First-principles data

According to r²SCAN-L, orthorhombic HfZn₅ (#65) has a mean atomic volume of 15.6 Å³ per atom. According to PET-MAD-S 1.6 (machine-learned potential), tetragonal LiHg₂BSe₄ (#82) (-3% isotropic strain within the (001) plane) has a min. optical phonon freq. at Γ (imag. as negative) of 30.69 1/cm. According to DFT (r2SCAN), tetragonal Pd₉SnBi₂ (#123) has a width of the hyperbolic region of 0.00 eV and an average interband ε₂ between 800 and 2500 nm of 31. At the r²SCAN+U level, triclinic Y₆Cu₁₁O₂₄ (#2) (remark: without scattering by spins) shows a κph,a (300 K, r2SCAN+U BTE) of 12.34 W m-1 K-1, a r2SCAN+U phonon thermal conductivity in the b direction at 300 K from the Boltzmann transport equation of 11.03 W m-1 K-1, a r²SCAN+U Boltzmann transport lattice thermal conductivity κ_lat along [001] at 300 K of 11.62 W m-1 K-1, a maximum directional κL at 300 K from the r2SCAN+U phonon Boltzmann transport equation of 13.46 W m-1 K-1 and an average lattice thermal conductivity of the isotopically pure crystal at 300 K (BTE, r2SCAN+U) of 11.71 W m-1 K-1.